PW91 run on CdHgS2 (space group P3m1), (11-20) surface, 8.3 Å film finished: surface electron affinity = 4.52 eV
MACE-MPA-0 (machine-learned potential) run on Nb2MoCN2 (space group P-6m2) finished: elastic constant C44 = 68.52 GPa, Poisson's ratio (Hill average) = 0.353, longitudinal speed of sound in a polycrystal = 7.541 km/s, transverse speed of sound in a polycrystal = 3.593 km/s, elastic Debye temperature = 543.2 K
r2SCAN+D4 run on PtS (space group P42/m) finished: density-of-states mass of the electrons = 0.72 mₑ, electrons' least distance to the next band, among the states near their edge = 1.54 eV, electron mass in the lightest direction = 0.56 mₑ, electron mass in the heaviest direction = 1.01 mₑ, electrons' distance to the next band at their edge = 1.56 eV, density-of-states mass of the holes = 3.40 mₑ
r2SCAN+rVV10 run on CuAu-ordered GaAlN2 (space group P-4m2), +0.5% biaxial strain in the (001) plane finished: energy relative to the unstrained cell = 0.427 meV/atom, mean in-plane stress, positive in tension = 1.351 GPa
MACE-MPA-0 (machine-learned potential) run on RhPtAl2 (space group P4/mmm) finished: volume = 14.1 Å³/atom
PBEsol run on TaP (space group P-6m2) finished: density = 11.37 g/cm³, mean distance to the nearest neighbour = 2.518 Å, lattice constant a = 3.283 Å, lattice constant c = 3.316 Å, mean distance from the P site to its 6 nearest neighbours = 2.518 Å [measured: TaP (tetragonal, I41md): density 11.15 g/cm³]
PBEsol run on A15 Zr3Sn finished: formation energy = -0.42 eV/atom
r2SCAN run on V2IrN (space group P6_3/mmc) finished: magnetic moment = 0.00 μB/atom
SevenNet-0+D3(BJ) (machine-learned potential) run on MoW3S8 (space group R3m), sheet, 2 layers finished: cleavage energy = 0.54 J/m2
PBEsol run on face-centered cubic Ti, at a pressure of 12 GPa finished: resistivity at 300 K = 31.0 μΩ cm [measured: Ti (hexagonal) at ambient pressure: resistivity 42 μΩ cm (ideal (bulk) value)]
r2SCAN run on Sn2SiSe4 (space group Pc) finished: calculated least direct gap = 1.39 eV
LDA run on ordered In0.25Al0.75As (space group R3m) finished: volume = 23.6 Å³/atom
PBE0 run on Mg3B4O9 (space group C2/c) finished: calculated least direct gap = 7.77 eV, density = 2.75 g/cm³, energy above competing phases = 55 meV/atom
r2SCAN run on 15R-SiC, -0.5% (0001) biaxial strain finished: hole mass (harmonic mean over directions) = 0.696 m_e, energy relative to the unstrained cell = 1.022 meV/atom, mean in-plane stress, positive in tension = -3.198 GPa [measured: unstrained SiC (6H, P63mc): hole mass 1 m_e]
r2SCAN+U run on NiO(OH) (space group C2/c) finished: formation energy = -1.02 eV/atom [measured: NiO(OH) (phase not stated): formation enthalpy -391.2 kJ/mol, or -1.014 eV/atom (298 K)]
PBEsol run on Mg2ZnO3 (space group I4/mmm), +0.8% (001) biaxial strain finished: static dielectric constant = 14.6
PBEsol run on 2H-AlP finished: elastic constant C13 = 45.93 GPa, elastic constant C33 = 171.9 GPa, elastic constant C44 = 35.92 GPa, Poisson's ratio (Hill average) = 0.283, Vickers hardness (empirical estimate) = 6.655 GPa, longitudinal speed of sound in a polycrystal = 7.872 km/s [measured: AlP (zincblende, F-43m): Knoop hardness 500 kgf/mm² (300 K)]
PET-OMat-S+D3(BJ) (machine-learned potential) run on wurtzite AlN (space group P63mc), +1% biaxial strain in the (0001) plane finished: energy relative to the unstrained cell = 2.935 meV/atom, mean in-plane stress, positive in tension = 4.408 GPa
r2SCAN run on KAg3F3 (space group C2/m) finished: formation energy = -1.51 eV/atom
MACE-MPA-0 (machine-learned potential) run on TaWNb (space group Amm2) finished: lowest optical phonon at the zone centre (negative if imaginary) = 108.0 cm⁻¹
r2SCAN run on RhInSn (space group F-43m) finished: volume = 21.0 Å³/atom
r2SCAN+rVV10 run on ordered Sr0.5Ca0.5O (space group Fd-3m) finished: density = 4.34 g/cm³, energy above competing phases = 28 meV/atom, cohesive energy = 5.60 eV/atom
LDA run on rock-salt LiCl (space group Fm-3m), -3% biaxial strain in the (110) plane finished: energy relative to the unstrained cell = 8.270 meV/atom, mean in-plane stress, positive in tension = -3.004 GPa
B3LYP run on Mg2Zn2SeTe3 (space group Pm), +2% (001) biaxial strain finished: calculated band gap = 2.02 eV